Computed values

crystal	symmetry	case	theory	result	observed
Y₂RhIr₄B₄	#69	193Ir Mössbauer spectroscopy	DFT-r2SCAN	⟨δ⟩ relative to Ir metal 0.23 mm/s	-
Y₂CoIrGa₄	#38	-	DFT-r2SCAN	average atomic basin volume of yttrium from Bader analysis 15.3 Å3; average atomic basin volume of cobalt from Bader analysis 16.5 Å3; average atomic basin volume of iridium from Bader analysis 24.2 Å3; average atomic basin volume of gallium from Bader analysis 17.8 Å3	-
Ag₂MnSiSe₄	#31	temperature: 300 K	r²SCAN+rVV10	median phonon MFP for thermal transport 13 nm; median phonon group velocity (heat-carrying modes) 1.3 km/s; median relaxation time τ of the heat carriers 10 ps	-
Cs₃In₂Cl₉	#167	-	r²SCAN+rVV10	vibrational Helmholtz free energy at 50 K 23 meV/atom; vibrational Helmholtz free energy at 100 K 16 meV/atom; vibrational Helmholtz free energy at 200 K -11 meV/atom; vibrational Helmholtz free energy at 298 K -49 meV/atom; vibrational Helmholtz free energy at 600 K -210 meV/atom; vibrational Helmholtz free energy at 1000 K -484 meV/atom	-
NaSbF₆	#148	-	r²SCAN+rVV10	formation energy per atom -2.76 eV atom⁻¹	NaSbF6 (Fm-3m): formation enthalpy = -2060 kJ/mol (298 K)
MgAu2SiTe4	I-42m	-	DFT-HSE06	average volume per atom 30.5 Å3/atom	-
Mg5Pd6Ga	Immm	-	DFT-r2SCAN	ρλ along the worst axis 10.9 ×10⁻¹⁶ Ω m²	-
Rb₂PtTe₂	#71	temperature: 300 K	r²SCAN+rVV10	a-axis lattice thermal conductivity of a single 100 nm grain 2.5 W/m·K; intragranular κ_lat along the b axis (grain size 100 nm) 0.76 W/m·K; lattice thermal conductivity along the c axis within a single 100 nm grain 0.83 W/m·K	-
Ag₂CuAsO₄	#1	oxygen-site nitrogen, site 1a: 0.09 0.26 0.26	r²SCAN with HSE06 band edges	N_unpaired (q = 0) 1; N_unpaired (q = -1) 0.00	-
Tl₃AsS₃	#160	-	r²SCAN+rVV10 and r²SCAN	ν of the strongest IR band 321 1/cm; intensity of the strongest infrared line 801 km/mol; infrared intensity sum 2457 km/mol; wavenumber of the highest-lying longitudinal polar phonon 360 1/cm	-
La₅Ni₂Cu₅	#12	-	DFT-r2SCAN	average volume per atom 22.4 Å3/atom	-
C₁₉H₁₇NO₃	#2	-	r²SCAN+rVV10	electron effective mass for density of states calculations 13 m_e; effective density of states for electrons at T = 300 K 1.2e+21 cm⁻³; energy separation between the two lowest conduction bands 0.04 eV; effective mass of holes 8.0 m_e; density-of-states mass m_d* for holes 5.7 m_e; effective DOS N_v (T = 300 K) 3.4e+20 cm⁻³	-